DFT results

MnTiSiO5 in P-1 by r2SCAN+U -> lead of parallel spins over the best other order -1 meV per magnetic atom